Task: estimate the DFT-PBEsol result for SrGaGeH [P3m1, No. 156] (+1% biaxial strain in the (0001) plane).
Answer: modulus of rigidity (Hill average) 41.25 GPa, Hill Young's modulus E_H 96.44 GPa, elastic constant C11 131.8 GPa, elastic constant C12 27.49 GPa and elastic constant C13 20.98 GPa

Task: estimate the PBEsol+D3 result for Li2MgZnAs2 [P-4m2].
Answer: atomic volume 18 Å^3/atom

Task: estimate the rev-vdW-DF2 result for TiSiAs [P4/nmm, No. 129].
Answer: net magnetic moment μ 0.0 Bohr magnetons per atom

Task: estimate the hybrid DFT (HSE06) result for Li2SrNb2O7 [I4/mmm].
Answer: theoretical band-gap energy 3.0 eV